DFT results

r2SCAN run on NbRh3Zn2 (space group P4/mmm, #123) finished: hull distance = 89 meV/atom, atomization energy per atom = 4.79 eV/atom, DOS at E_F = 0.45 per eV per atom, bare electronic specific heat coefficient γ = 6.36 mJ/(mol K²), crystallographic density D_x = 10.28 g/cm^3
r2SCAN run on Gd3Ni13B2 (space group P6/mmm, #191) finished: hull distance = 3 meV/atom, atomization energy per atom = 5.10 eV/atom, DOS at E_F = 0.54 per eV per atom, bare electronic specific heat coefficient γ = 22.9 mJ/(mol K²), crystallographic density D_x = 9.17 g/cm^3
r2SCAN, quasi-harmonic to first order, at constant pressure, with the electrons' part, if any run on Mn3B4 (space group Immm) finished: r2SCAN-calculated heat capacity Cp at room temperature = 121.1 J/(mol K)
r2SCAN run on Ag5ZnSn (space group P4/mmm, #123) finished: hull distance = 96 meV/atom, atomization energy per atom = 2.65 eV/atom, DOS at E_F = 0.33 per eV per atom, bare electronic specific heat coefficient γ = 5.53 mJ/(mol K²), crystallographic density D_x = 9.21 g/cm^3, energy of formation including the spin-orbit interaction = 0.081 eV/atom
r2SCAN+rVV10 run on BiSb7Te12 (space group C2/m) finished: C_v(50 K) = 304 J/(mol K), C_v(100 K) = 432 J/(mol K), C_v(200 K) = 480 J/(mol K), C_v(298 K) = 490 J/(mol K), C_v(600 K) = 496 J/(mol K), C_v(1000 K) = 498 J/(mol K)
r2SCAN run on Ni21Sn2P6 (space group Fm-3m, #225) finished: hull distance = 6 meV/atom, atomization energy per atom = 4.70 eV/atom, DOS at E_F = 0.23 per eV per atom, bare electronic specific heat coefficient γ = 16.0 mJ/(mol K²), crystallographic density D_x = 8.25 g/cm^3, energy of formation including the spin-orbit interaction = -0.402 eV/atom; vs lab value: density 7.996 g/cm³ (C6Cr23 type, single crystal, X-ray density)
r2SCAN+rVV10 run on amorphous In81Zn19 oxide (remark: a learned potential made the glass) finished: phonon entropy at room temperature = 2.74 k_B per atom, energy of zero-point motion = 59.0 meV/atom
r2SCAN+rVV10 run on UCdBi2 (space group P4/mmm, #123) finished: atomization energy per atom = 3.30 eV/atom, DOS at E_F = 0.79 per eV per atom, bare electronic specific heat coefficient γ = 7.44 mJ/(mol K²), crystallographic density D_x = 11.76 g/cm^3, energy of formation including the spin-orbit interaction = -0.180 eV/atom